DFT results

DFT (r2SCAN) run on (001)-oriented Ta5HfC4 surface [C2/m], Ta-terminated, with C and Ta beneath finished: work function = 4.35 eV
DFT (r2SCAN) run on (22-1)-oriented Sc5O2 surface [C2/c] finished: work function = 3.33 eV
DFT (r2SCAN) run on (0001)-oriented MnZr6Se2 surface [P-62m], Zr3Se2-terminated, with Zr3Mn beneath finished: work function = 3.25 eV
DFT (r2SCAN) run on (131)-oriented Cd3Ni2Dy2 surface [Cmmm], nonmagnetic calculation finished: work function = 3.58 eV
DFT (r2SCAN) run on (001)-oriented Sn2Cu5S7 surface [C2], S-terminated, with Cu beneath finished: work function = 6.02 eV
DFT (r2SCAN) run on (102)-oriented PdCa2Na7 surface [P4/mmm] finished: work function = 2.73 eV
DFT-PBEsol run on (001)-oriented Au3Yb surface [Pmmn], film 5.2 angstroms in thickness (remark: doubtful: the cells may differ in a second way, such as a distortion that only some of them made, so their differences needn't come from the stated change) finished: work function = 4.61 eV
r2SCAN+rVV10 run on (0001)-oriented 3R-tantalum carbosulfide surface [R-3m], S-terminated, with Ta beneath finished: work function = 5.58 eV
DFT-PBEsol run on (10-10)-oriented Zn2IrSr surface [P6_3/mmc], film 11.2 angstroms in thickness finished: work function = 3.32 eV
DFT (r2SCAN) run on (110)-oriented WNb3 surface [P4/mmm] finished: work function = 4.57 eV
DFT (r2SCAN) run on (100)-oriented Cu4BaS4 surface [I4/m] finished: work function = 3.84 eV
optB86b-vdW run on (11-20)-oriented Ti3HfC2N2 surface [R3m], film 7.7 angstroms in thickness finished: work function = 3.64 eV
r2SCAN+rVV10 run on (101)-oriented CdHg4TeSe4 surface [I-4m2], Hg-terminated, with Se and Cd beneath finished: work function = 4.46 eV
DFT (r2SCAN) run on (10-11)-oriented Al13La16 surface [P-62m], terminated by La2Al (out of La3Al2), with Al beneath finished: work function = 3.07 eV
rev-vdW-DF2 run on Ba4SrZn5 [P4/mmm], (101) surface, 11.6 Å film finished: work function = 3.03 eV
DFT (r2SCAN) run on (001)-oriented D022 Pd3V surface, terminated by 2 Pd, with VPd beneath finished: work function = 4.70 eV
r2SCAN+rVV10 run on (001)-oriented Ag2Te3S surface [Cc], terminated by a half-occupied layer of Te, with Te and S beneath finished: work function = 5.48 eV
DFT (r2SCAN) run on (111)-oriented Sn3Ge surface [P-4m2] finished: work function = 4.36 eV
DFT (r2SCAN) run on (001)-oriented AlCu surface [C2/m], Al-terminated, with Cu beneath finished: work function = 4.38 eV
DFT (r2SCAN) run on (10-14)-oriented Sc16O15 surface [R-3m], Sc8O7-terminated, with Sc8O8 beneath finished: work function = 2.43 eV
DFT (r2SCAN) run on (101)-oriented IrYGe surface [Pnma] finished: work function = 2.97 eV
DFT-PBEsol run on (010)-oriented SnPd2BaSb surface [P2_1/m], film 7.0 angstroms in thickness finished: work function = 3.64 eV
DFT (r2SCAN) run on NiRhP [P4/nmm], (100) surface, ending in NiRhP over NiRhP finished: work function = 4.98 eV
r2SCAN+rVV10 run on (11-21)-oriented Ga2Hg surface [P-3m1] finished: work function = 4.30 eV
DFT (r2SCAN) run on TiCuGa2 [P4/mmm], (100) surface, ending in CuGa over TiGa finished: work function = 4.28 eV
DFT (r2SCAN) run on (0001)-oriented Cd2Gd surface [P6/mmm], terminated by a half-occupied layer of Gd, with 2 Cd beneath finished: work function = 2.75 eV
DFT (r2SCAN) run on (131)-oriented Mo3Ge2Si4 surface [Fmmm] finished: work function = 5.02 eV
DFT (r2SCAN) run on (111)-oriented Ir2Sr surface [Fd-3m], terminated by a half-occupied layer of Ir, with Sr beneath finished: work function = 2.41 eV
DFT (r2SCAN) run on (100)-oriented CsCl-type PdYb surface, Pd-terminated, with Yb beneath finished: work function = 4.54 eV
DFT (r2SCAN) run on Heusler ScPd2Al [Fm-3m], (111) surface, ending in half a plane of Al over Pd finished: work function = 4.53 eV
DFT (r2SCAN) run on LaCoAl4 [Pmma], (100) surface, ending in half a plane of Al over LaCoAl finished: work function = 3.87 eV
DFT (r2SCAN) run on (110)-oriented Ir2Ni surface [Immm], nonmagnetic calculation finished: work function = 5.43 eV